At the r²SCAN level, Ba2ZnWO6 (space group Fm-3m) shows an enthalpy of formation of -2.73 eV atom⁻¹. At the r²SCAN level, monoclinic Sc₄GeSeS₂ (space group No. 10) shows an Im ε_inter at ħω = 0.5 eV of 11, an Im ε_inter at ħω = 0.75 eV of 15, an Im ε_inter at ħω = 1 eV of 7.7, an Im ε_inter at ħω = 1.25 eV of 7.3, an Im ε_inter at ħω = 1.5 eV of 6.9 and an Im ε_inter at ħω = 2 eV of 9.2. At the r²SCAN level, orthorhombic La₃Si (space group No. 62) shows a ρ of 5.67 g/cm³. At the r²SCAN level, monoclinic NbLaBa₂O₆ (space group No. 12) shows a B/G ratio of 2.93, a longitudinal speed of sound of 5.52 km s⁻¹, a transverse sound velocity of 2.68 km s⁻¹, a mean acoustic wave velocity of 3.01 km s⁻¹, a T_D of 354 K and a minimum lattice thermal conductivity of 0.95 W/mK. At the r²SCAN level, tetragonal AgCu₇ (space group No. 123) shows an electron occupation of the 3d subshell per copper atom of 9.8, a Cu 3d-band center vs. E_F (occupied states) of -2.93 eV, an electron occupation of the 4d subshell per silver atom of 9.8 and an Ag 4d-band center vs. E_F (occupied states) of -5.50 eV. According to r²SCAN+rVV10, F-43m ZnTe(110) on P-4m2 CdZnTe2(100) [zincblende (110)], fit 2 has an interface separation work (W_sep) of 0.82 J/m², a minimum atom–atom separation across the interface of 2.65 Å and a dipole-induced energy shift at the interface of 0.05 eV. At the PBEsol level, TaVMn (space group Imma) shows a softest optical mode frequency at q = 0 (negative if unstable) of 144.4 cm-1. According to r²SCAN, Mg2Pd4InSb (space group R-3m) has an In quadrupolar coupling magnitude of 12.1 MHz, an In NQR frequency ν_NQR (highest line) of 2.02 MHz, a zz component of the Sb electric-field-gradient tensor in its principal axis system of 0.82 ×10²¹ V/m², an asymmetry parameter η of the Sb EFG tensor of 0.00, a Sb quadrupolar coupling magnitude of 10.8 MHz and a Sb NQR frequency ν_NQR (highest line) of 3.23 MHz. According to r²SCAN, Ba3RuO7 (space group P4/mbm) has a σ_abs/V for a small spherical nanoparticle in water at λ = 400–700 nm of 28 μm²/μm³ and a σ_abs/V for a small spherical nanoparticle in water at λ = 700–1350 nm of 6.8 μm²/μm³. According to r²SCAN+U, orthorhombic SnCu₂NaF₈ (space group No. 65) has a magnetic moment at the Cu site of 0.42 μ_B. At the r²SCAN level, a hexagonal In₃AgRh₂Y₃(11-20) slab (space group No. 189) (terminated by 2 Y, with In beneath) shows a work function of 3.31 eV. At the r²SCAN level, orthorhombic Al₄PdCoY₂ (space group No. 38) shows a shear modulus μ of 50.9 GPa, a modulus of elasticity of 130 GPa, a Poisson ratio of 0.27, a ρ of 5.07 g/cm³, a bulk modulus B of 92.4 GPa and a universal anisotropy index A^U of 0.72.